DFT results

r2SCAN shifted to the HSE06 gap run on orthorhombic RbC₆O₂Br₄ (P2₁2₁2₁, orthorhombic) finished: refractive index at long wavelengths = 1.87, electronic permittivity = 3.50, refractive index at 589 nm = 1.96, birefringence at long wavelengths = 0.371
r2SCAN+rVV10 shifted to the HSE06 gap run on triclinic C₈H₁₂N₂O₄ (P1̄, triclinic) finished: refractive index at long wavelengths = 1.62, electronic permittivity = 2.63, refractive index at 589 nm = 1.64, birefringence at long wavelengths = 0.098, birefringence at 589 nm = 0.101, Abbe number = 40
r2SCAN shifted to the HSE06 gap run on monoclinic actinium gallium zirconium oxide AcGaZrO₅ (C2/c, monoclinic) finished: refractive index at long wavelengths = 1.93, electronic permittivity = 3.72, refractive index at 589 nm = 1.96, birefringence at long wavelengths = 0.036, birefringence at 589 nm = 0.036, Abbe number = 43
r2SCAN shifted to the HSE06 gap run on monoclinic CaTaBO₅ (C2/c, monoclinic) finished: refractive index at long wavelengths = 1.96, electronic permittivity = 3.86, refractive index at 589 nm = 2.00, birefringence at long wavelengths = 0.036, birefringence at 589 nm = 0.037, Abbe number = 35
r2SCAN+rVV10 shifted to the HSE06 gap run on trigonal potassium lead magnesium chloride KPbMgCl₆ (P3̄1c, trigonal) finished: refractive index at long wavelengths = 1.94, electronic permittivity = 3.75, refractive index at 589 nm = 2.31, birefringence at long wavelengths = 0.166, birefringence at 589 nm = 0.295, onset of direct absorption at 1 per μm = 0.91 eV
r2SCAN+rVV10 shifted to the HSE06 gap run on tetragonal Ga₂TeS₄ (I4/m, tetragonal) finished: refractive index at long wavelengths = 2.72, electronic permittivity = 7.40, refractive index at 589 nm = 2.96, birefringence at long wavelengths = 0.476, birefringence at 589 nm = 0.657, Abbe number = 8.6
r2SCAN shifted to the HSE06 gap run on PbGeO3 (R-3) finished: refractive index at long wavelengths = 1.93, electronic permittivity = 3.72, refractive index at 589 nm = 1.98, birefringence at long wavelengths = 0.009, birefringence at 589 nm = 0.009, Abbe number = 25; vs expt.: PbGeO3 (phase not stated): refractive index = 2.042 (mean index)
r2SCAN+U+rVV10 shifted to the HSE06 gap run on Tl2VBr4 (Pbam) finished: refractive index at long wavelengths = 2.15, electronic permittivity = 4.61, refractive index at 589 nm = 2.25, birefringence at long wavelengths = 0.061, birefringence at 589 nm = 0.064, onset of direct absorption at 1 per μm = 2.89 eV